First-principles data

formula, symmetry, method, result
CsLiNb2O6, R3m, DFT-PBE, "unit cell volume (hexagonal axes, 30 atoms) 427.5 Å³; volume per atom 14.25 Å³"
orthorhombic La4AsO4I, #65, r2SCAN+rVV10, unit cell volume (20 atoms) 430.8 Å³
monoclinic strontium tungsten oxide Sr7W4O19, #5, DFT-r2SCAN, unit cell volume 795.0 Å³; number of formula units Z 2
NiFe, P4mm, EAM (force field), unit cell volume (8 atoms) 90.51 Å³
cubic titanium arsenide TiAs, #198, DFT-r2SCAN, unit cell volume (Z = 4) 127.9 Å³; volume per atom 15.99 Å³
BaPCl, Cc, DFT-PBEsol, unit cell volume (12 atoms) 353.7 Å³
tetragonal Cd2SSe, #115, PET-MAD-S 1.6 (machine-learned potential), unit cell volume 108.1 Å³; number of formula units Z 1; volume per atom 27.04 Å³
orthorhombic hafnium nickel germanide HfNiGe, #62, DFT-PBEsol, unit cell volume (Z = 4) 178.4 Å³
orthorhombic potassium lanthanum titanium oxide KLaTi2O6, #38, DFT-PBE, unit cell volume 246.1 Å³; number of formula units Z 2
TaPbSe2, P63/mmc, SevenNet-l3i5 (machine-learned potential), unit cell volume (Z = 2) 198.6 Å³
trigonal In2SeS, #164, PBE+D3, unit cell volume 228.2 Å³; number of formula units Z 2
tetragonal potassium gallium sulfide KGaS2, #122, r2SCAN+rVV10, unit cell volume 393.0 Å³; number of formula units Z 4
monoclinic cesium mercury aluminum phosphide CsHgAlP2, #12, PET-MAD-S 1.6 (machine-learned potential), unit cell volume 573.9 Å³; number of atoms in the cell 20
rhombohedral indium sulfide In2S, #166, HSEsol, "unit cell volume (hexagonal axes, Z = 6) 434.3 Å³; volume per atom 24.13 Å³"
3R-MoS2, -, PBE+D3(BJ), "unit cell volume (hexagonal axes, Z = 3) 154.4 Å³; volume per atom 17.16 Å³"
tetragonal sodium iridium boride Na3IrB, #129, DFT-r2SCAN, unit cell volume (40 atoms) 998.4 Å³; volume per atom 24.96 Å³
HfO2, P42/nmc, DFT-PBEsol, unit cell volume (Z = 2) 65.37 Å³
rhombohedral SrB2PbSe6, #148, DFT-PBEsol, "unit cell volume (hexagonal axes, 30 atoms) 825.1 Å³"
trigonal indium gallium aluminum nitride In2GaAlN4, #156, DFT-PBEsol, unit cell volume 105.2 Å³; number of formula units Z 1
triclinic TiIn8Bi8Sr7Ba8O48, #1, B3LYP, unit cell volume (Z = 1) 1229 Å³
Zr5S2Se6Te2, P3m1, r2SCAN+rVV10, unit cell volume 391.3 Å³; number of formula units Z 1
Sr2PbNbO6, P4/mmm, DFT-r2SCAN, unit cell volume (Z = 1) 147.9 Å³
hcp Ag, P63/mmc, DFT-PBE, unit cell volume (2 atoms) 35.70 Å³
orthorhombic barium iron iridium arsenide Ba2Fe3IrAs4, #21, DFT-r2SCAN, unit cell volume 422.8 Å³; number of formula units Z 2
Sn7Ge7Si2, P3m1, DFT-r2SCAN, unit cell volume 441.5 Å³; number of formula units Z 1
Mg2Pb, Fm-3m, LAK, unit cell volume 333.5 Å³; number of atoms in the cell 12
cubic Hf3Cu intermetallic, #223, DFT-r2SCAN, unit cell volume 154.3 Å³; number of atoms in the cell 8
rhombohedral Si3Te4, #166, r2SCAN+rVV10, "unit cell volume (hexagonal axes, Z = 3) 537.0 Å³; volume per atom 25.57 Å³"
orthorhombic Ga3Al2BP6, #25, DFT-r2SCAN, unit cell volume 225.7 Å³; number of formula units Z 1; volume per atom 18.81 Å³
hexagonal PdZn2Al intermetallic, #194, optB86b-vdW, unit cell volume (8 atoms) 123.8 Å³
tetragonal cadmium telluride CdTe, #136, MACE-MPA-0+D3(BJ) (machine-learned potential), unit cell volume 295.6 Å³; number of atoms in the cell 8; volume per atom 36.95 Å³
rhombohedral Be2Sr2BaO3TeSe, #146, DFT-HSE06, "unit cell volume (hexagonal axes, Z = 3) 675.6 Å³"